Calculated properties

At the r²SCAN + SOC level, Ni2Rh4IrPt2 in C2/m shows an anisotropy constant K of 1.61 MJ/m³, a magnetic anisotropy energy (MAE) of 0.21 meV per magnetic atom, a μ₀H_a of 9.2 T, a magnetic hardness parameter of 3.23, a BH_max limit of 39 kJ/m³ and a spin magnetisation of 0.44 T.

At the r²SCAN + SOC level, MnCu5Au2 in I4/mmm shows an anisotropy constant K of -0.98 MJ/m³ and a magnetic anisotropy energy (MAE) of -0.66 meV per magnetic atom.

At the r²SCAN + SOC level, AlCrHf₂ in P4/mmm, no. 123 shows an anisotropy constant K of -3.23 MJ/m³, a magnetic anisotropy energy (MAE) of -1.4 meV per magnetic atom and a spin magnetisation of 0.12 T.

At the r²SCAN + SOC level, AgNi₂CoN in P4/mmm, no. 123 shows an anisotropy constant K of 3.02 MJ/m³, a magnetic anisotropy energy (MAE) of 1.0 meV per magnetic atom, a μ₀H_a of 16 T, a magnetic hardness parameter of 4.02, a BH_max limit of 47 kJ/m³ and a spin magnetisation of 0.48 T.

According to r²SCAN + SOC, SnRh₄Mn₃ in I4/mmm, no. 139 has an anisotropy constant K of -0.15 MJ/m³, a magnetic anisotropy energy (MAE) of -0.036 meV per magnetic atom and a spin magnetisation of 1.36 T.

At the r²SCAN + SOC level, Fe₆VSi in P4/mmm, no. 123 shows an anisotropy constant K of -0.25 MJ/m³, a magnetic anisotropy energy (MAE) of -0.021 meV per magnetic atom and a spin magnetisation of 1.49 T.

At the r²SCAN + SOC level, RuNi₄Y₂Ge₃ in P4̄m2, no. 115 shows an anisotropy constant K of -0.23 MJ/m³, a magnetic anisotropy energy (MAE) of -0.23 meV per magnetic atom and a spin magnetisation of 0.14 T.

At the r²SCAN + SOC level, CrNa₆Cl₈ in I4/mmm, no. 139 shows an anisotropy constant K of 0.16 MJ/m³, a magnetic anisotropy energy (MAE) of 0.36 meV per magnetic atom and a spin magnetisation of 0.13 T.

At the r²SCAN + SOC level, MoMnRh2 in I4/mmm shows an anisotropy constant K of 0.61 MJ/m³ and a magnetic anisotropy energy (MAE) of 0.22 meV per magnetic atom.

According to r²SCAN + SOC, SnMnF₆ in Fm3̄m, no. 225 has an anisotropy constant K of -0.043 MJ/m³ and a magnetic anisotropy energy (MAE) of -0.037 meV per magnetic atom.

According to r²SCAN + SOC, GaIrCoHf in F4̄3m, no. 216 has an anisotropy constant K of -4.18 MJ/m³ and a magnetic anisotropy energy (MAE) of -1.5 meV per magnetic atom.

At the r²SCAN + SOC level, Pt₆FeNb in P4/mmm, no. 123 shows an anisotropy constant K of 0.20 MJ/m³ and a magnetic anisotropy energy (MAE) of 0.15 meV per magnetic atom.

At the r²SCAN + SOC level, Ir₄Ni₂Co₃ in C2/m, no. 12 shows an anisotropy constant K of 7.12 MJ/m³, a magnetic anisotropy energy (MAE) of 1.0 meV per magnetic atom, a μ₀H_a of 19 T, a magnetic hardness parameter of 3.12, a BH_max limit of 183 kJ/m³ and a spin magnetisation of 0.96 T.

At the r²SCAN + SOC level, Co3Ir in Pmm2 shows an anisotropy constant K of 2.12 MJ/m³, a magnetic anisotropy energy (MAE) of 0.21 meV per magnetic atom, a μ₀H_a of 3.5 T, a magnetic hardness parameter of 1.08, a BH_max limit of 451 kJ/m³ and a spin magnetisation of 1.51 T.

At the r²SCAN + SOC level, Ir₃Fe in I4/mmm, no. 139 shows an anisotropy constant K of -13.2 MJ/m³, a magnetic anisotropy energy (MAE) of -4.5 meV per magnetic atom and a spin magnetisation of 0.74 T.

According to r²SCAN + SOC, MnYCsSe₃ in Cmcm, no. 63 has an anisotropy constant K of 0.13 MJ/m³ and a magnetic anisotropy energy (MAE) of 0.14 meV per magnetic atom.

According to r²SCAN + SOC, AgMnBaAs₂ in I4̄m2, no. 119 has an anisotropy constant K of -0.29 MJ/m³, a magnetic anisotropy energy (MAE) of -0.22 meV per magnetic atom and a spin magnetisation of 0.39 T.

At the r²SCAN + SOC level, FeLa₄O₈ in Cmmm, no. 65 shows an anisotropy constant K of 0.81 MJ/m³ and a magnetic anisotropy energy (MAE) of 0.92 meV per magnetic atom.

At the r²SCAN + SOC level, Pd₈Ru in I4/mmm, no. 139 shows an anisotropy constant K of 0.70 MJ/m³, a magnetic anisotropy energy (MAE) of 0.59 meV per magnetic atom, a μ₀H_a of 3.6 T, a magnetic hardness parameter of 1.92, a BH_max limit of 48 kJ/m³ and a spin magnetisation of 0.49 T.

According to r²SCAN + SOC, Rh2PdPt9 in P4/mmm has an anisotropy constant K of -0.76 MJ/m³, a magnetic anisotropy energy (MAE) of -0.43 meV per magnetic atom and a spin magnetisation of 0.39 T.

At the r²SCAN + SOC level, Cu₂Pd₉Cr in P4/mmm, no. 123 shows an anisotropy constant K of -0.35 MJ/m³ and a magnetic anisotropy energy (MAE) of -0.37 meV per magnetic atom.

At the r²SCAN + SOC level, Ti2FeCo3 in P-3m1 shows an anisotropy constant K of 0.16 MJ/m³, a magnetic anisotropy energy (MAE) of 0.019 meV per magnetic atom, a magnetic hardness parameter of 0.44, a BH_max limit of 192 kJ/m³ and a spin magnetisation of 1.00 T.

According to r²SCAN + SOC, Ni₇Co₂Y₃ in R3̄m, no. 166 has an anisotropy constant K of 1.57 MJ/m³, a magnetic anisotropy energy (MAE) of 0.84 meV per magnetic atom, a μ₀H_a of 13 T, a magnetic hardness parameter of 4.45, a BH_max limit of 20 kJ/m³ and a spin magnetisation of 0.32 T.

According to r²SCAN + SOC, 9R-MnBaO₃ has an anisotropy constant K of -0.20 MJ/m³ and a magnetic anisotropy energy (MAE) of -0.082 meV per magnetic atom.